{"formula": "zinc blende SiGe", "sg": "F4̄3m", "case": "P_{Si}-Va_{Si}, compositionally ordered alloy", "xc": "HSE06", "remark": "P_Si–v_Si can rearrange into a lower defect; P_Si(+1) can rearrange into a lower defect", "Eb (positive if bound) for neutral defects [eV]": 1.17}
{"formula": "HfZrO₄ (hafnium zirconate)", "sg": "Pc", "case": "Ta_{Hf}-Va_{O}, compositionally ordered alloy", "xc": "HSE06", "remark": "some electrons of Ta_Hf–v_O(-5) may be the host's own; Ta_Hf–v_O(-5) may not be converged; some electrons of Ta_Hf(-4) may be the host's own", "Eb (positive if bound) for n-type limit, EF = Ec [eV]": 0.44}
{"formula": "AlN (aluminium nitride)", "case": "Mg_{Al}-Hᵢ", "xc": "HSE06", "Eb (positive if bound) for (Mg_{Al}-Hᵢ)⁺ formed from Mg_{Al}⁰ + Hᵢ⁺ [eV]": 0.59, "Eb (positive if bound) for (Mg_{Al}-Hᵢ)⁰ formed from Mg_{Al}⁻ + Hᵢ⁺ [eV]": 1.15, "Eb (positive if bound) for (Mg_{Al}-Hᵢ)²⁻ formed from Mg_{Al}⁻ + Hᵢ⁻ [eV]": -0.41}
{"formula": "beta-trisilicon tetranitride", "sg": "P6₃/m", "case": "Va_{N}-Hᵢ", "xc": "PBE0", "Eb (positive if bound) for (Va_{N}-Hᵢ)²⁺ formed from Va_{N}⁺ + Hᵢ⁺ [eV]": 0.19, "Eb (positive if bound) for (Va_{N}-Hᵢ)²⁻ formed from Va_{N}⁻ + Hᵢ⁻ [eV]": 1.13, "Eb (positive if bound) for (Va_{N}-Hᵢ)³⁻ formed from Va_{N}²⁻ + Hᵢ⁻ [eV]": 0.51}
{"formula": "tungstenite (tungsten disulphide)", "sg": "P6₃/mmc", "case": "C_{S}-O_{S}", "xc": "r²SCAN", "Eb (positive if bound) for (C_{S}-O_{S})²⁻ formed from C_{S}²⁻ + O_{S}⁰ [eV]": -0.06}
{"formula": "baddeleyite (zirconium oxide)", "case": "Ga_{Zr}-Ga_{Zr}", "xc": "PBE0", "Eb (positive if bound) for (Ga_{Zr}-Ga_{Zr})⁰ formed from Ga_{Zr}⁰ + Ga_{Zr}⁰ [eV]": 1.60}
{"formula": "polar orthorhombic hafnium dioxide", "sg": "Pca2₁", "case": "Mg_{Hf}-Va_{O}", "xc": "PBE0", "remark": "the host may rearrange around Mg_Hf–v_O(+2); the host may rearrange around Mg_Hf(0)", "Eb (positive if bound) for (Mg_{Hf}-Va_{O})²⁺ formed from Mg_{Hf}⁰ + Va_{O}²⁺ [eV]": 1.59}
{"formula": "HfSiO₄ (hafnium orthosilicate)", "sg": "I4₁/amd", "case": "Al_{Si}-Va_{O}", "xc": "HSE06", "Eb (positive if bound) for (Al_{Si}-Va_{O})²⁺ formed from Al_{Si}⁰ + Va_{O}²⁺ [eV]": 1.08, "Eb (positive if bound) for (Al_{Si}-Va_{O})⁺ formed from Al_{Si}⁻ + Va_{O}²⁺ [eV]": 1.19, "Eb (positive if bound) for (Al_{Si}-Va_{O})⁰ formed from Al_{Si}⁻ + Va_{O}⁺ [eV]": 0.88, "Eb (positive if bound) for (Al_{Si}-Va_{O})⁻ formed from Al_{Si}⁻ + Va_{O}⁰ [eV]": -0.23, "Eb (positive if bound) for (Al_{Si}-Va_{O})²⁻ formed from Al_{Si}⁻ + Va_{O}⁻ [eV]": -0.70, "Eb (positive if bound) for (Al_{Si}-Va_{O})³⁻ formed from Al_{Si}⁻ + Va_{O}²⁻ [eV]": -1.37}
{"formula": "InGaZnO₄ (indium gallium zinc oxide)", "sg": "P2/m", "case": "Al_{Zn}-Va_{Ga}, compositionally ordered alloy", "xc": "HSE06", "remark": "the host may rearrange around Al_Zn–v_Ga(+1); Al_Zn–v_Ga can rearrange into a lower defect; the host may rearrange around v_Ga(0); v_Ga can rearrange into a lower defect", "Eb (positive if bound) for p-type limit, EF = Ev [eV]": 0.73}
{"formula": "diamond cubic Si", "sg": "Fd-3m", "case": "Ge on Si's site next to a vacancy of Si", "xc": "r²SCAN", "Eb (positive if bound) for (Ge_{Si}-Va_{Si})²⁺ formed from Ge_{Si}⁰ + Va_{Si}²⁺ [eV]": 0.23, "Eb (positive if bound) for (Ge_{Si}-Va_{Si})⁺ formed from Ge_{Si}⁰ + Va_{Si}⁺ [eV]": 0.22, "Eb (positive if bound) for (Ge_{Si}-Va_{Si})⁰ formed from Ge_{Si}⁰ + Va_{Si}⁰ [eV]": 0.21, "Eb (positive if bound) for (Ge_{Si}-Va_{Si})⁻ formed from Ge_{Si}⁰ + Va_{Si}⁻ [eV]": 0.21}
{"formula": "4H-SiC", "sg": "P63mc", "case": "C on Si's site next to Sc on Si's site", "xc": "r²SCAN", "Eb (positive if bound) for (C_{Si}-Sc_{Si})⁰ formed from C_{Si}⁰ + Sc_{Si}⁰ [eV]": 0.73, "Eb (positive if bound) for (C_{Si}-Sc_{Si})⁻ formed from C_{Si}⁰ + Sc_{Si}⁻ [eV]": 0.08}
{"formula": "wurtzite GaN", "sg": "P63mc", "case": "Ge on Ga's site next to In on Ga's site", "xc": "HSE06", "Eb (positive if bound) for p-type limit, EF = Ev [eV]": 0.04, "Eb (positive if bound) for EF = Ev + Eg/2 [eV]": 0.04, "Eb (positive if bound) for n-type limit, EF = Ec [eV]": 0.04, "Eb (positive if bound) for neutral defects [eV]": 0.04}
{"formula": "hexagonal La2O3", "sg": "P-3m1", "case": "N on O's site next to Si on La's site", "xc": "HSE06", "remark": "N_O–Si_La(+6) may not be converged; the host may rearrange around N_O(+5); N_O(+5) may not be converged", "Eb (positive if bound) for (N_{O}-Si_{La})⁶⁺ formed from N_{O}⁵⁺ + Si_{La}⁺ [eV]": 0.92}
{"formula": "InP (indium(III) phosphide)", "case": "Be_{In}-Mg_{In}", "xc": "HSE06", "Eb (positive if bound) for p-type limit, EF = Ev [eV]": 0.31, "Eb (positive if bound) for EF = Ev + Eg/2 [eV]": -0.29, "Eb (positive if bound) for n-type limit, EF = Ec [eV]": -0.29, "Eb (positive if bound) for neutral defects [eV]": 0.31}
{"formula": "GaP (gallium(III) phosphide)", "case": "S_{P}-Zn_{Ga}", "xc": "HSE06", "Eb (positive if bound) for p-type limit, EF = Ev [eV]": 0.63, "Eb (positive if bound) for EF = Ev + Eg/2 [eV]": 0.63, "Eb (positive if bound) for n-type limit, EF = Ec [eV]": 0.63, "Eb (positive if bound) for neutral defects [eV]": 2.87}
{"formula": "ZnO (zinc(II) oxide)", "case": "Li_{Zn}-S_{O}", "xc": "HSE06", "remark": "Li_Zn probably holds its hole too weakly here", "Eb (positive if bound) for EF = Ev + Eg/2 [eV]": 0.04, "Eb (positive if bound) for n-type limit, EF = Ec [eV]": 0.04}
{"formula": "low quartz (silicon dioxide)", "case": "Mg_{Si}-N_{O}", "xc": "PBE0", "remark": "Mg_Si–N_O can rearrange into a lower defect; the host may rearrange around Mg_Si(0)", "Eb (positive if bound) for (Mg_{Si}-N_{O})⁺ formed from Mg_{Si}⁰ + N_{O}⁺ [eV]": 3.86, "Eb (positive if bound) for (Mg_{Si}-N_{O})⁰ formed from Mg_{Si}⁰ + N_{O}⁰ [eV]": 2.81}
{"formula": "zinc blende ZnS", "case": "Cl_{S}-Va_{S}", "xc": "r²SCAN", "remark": "the host may rearrange around Cl_S–v_S(-1)", "Eb (positive if bound) for (Cl_{S}-Va_{S})⁻ formed from Cl_{S}⁺ + Va_{S}²⁻ [eV]": 1.14}
{"formula": "bromellite (beryllia)", "case": "B_{Be}-B_{Be}", "xc": "r²SCAN", "remark": "the host may rearrange around B_Be–B_Be(-4); B_Be–B_Be(-4) may not be converged", "Eb (positive if bound) for (B_{Be}-B_{Be})⁴⁻ formed from B_{Be}³⁻ + B_{Be}⁻ [eV]": 2.69}
{"formula": "cubic scandium(III) oxide", "case": "Mg_{Sc}-Va_{Sc}", "xc": "PBE0", "Eb (positive if bound) for (Mg_{Sc}-Va_{Sc})⁻ formed from Mg_{Sc}⁻ + Va_{Sc}⁰ [eV]": 0.32}
{"formula": "rutile germanium oxide", "case": "Al_{Ge}-N_{O}", "xc": "r²SCAN", "Eb (positive if bound) for (Al_{Ge}-N_{O})⁻ formed from Al_{Ge}⁻ + N_{O}⁰ [eV]": -0.22, "Eb (positive if bound) for (Al_{Ge}-N_{O})²⁻ formed from Al_{Ge}⁻ + N_{O}⁻ [eV]": -0.99}
{"formula": "alpha-aluminium oxide", "case": "C_{Al}-Hᵢ", "xc": "PBE0", "remark": "C_Al–H_i(+2) may not be converged", "Eb (positive if bound) for (C_{Al}-Hᵢ)²⁺ formed from C_{Al}⁺ + Hᵢ⁺ [eV]": 1.15}
{"formula": "CaF2", "sg": "Fm-3m", "case": "La on Ca's site next to a vacancy of F", "xc": "HSE06", "remark": "La_Ca–v_F(+2) is lower with its parts further apart", "Eb (positive if bound) for (La_{Ca}-Va_{F})²⁺ formed from La_{Ca}⁺ + Va_{F}⁺ [eV]": -0.88}
{"formula": "GaAs (gallium(III) arsenide)", "case": "Si_{Ga}-Va_{As}", "xc": "HSE06", "remark": "Si_Ga–v_As can rearrange into a lower defect; v_As can rearrange into a lower defect", "Eb (positive if bound) for p-type limit, EF = Ev [eV]": -0.25, "Eb (positive if bound) for EF = Ev + Eg/2 [eV]": 0.18, "Eb (positive if bound) for neutral defects [eV]": 1.13}